DFT results

Calculations on thiourea (CH4N2S) (space group Pnma) with DFT (LDA) yield a conventional cell volume (Z = 4) of 296.9 Å³ and a volume per atom of 9.279 Å³.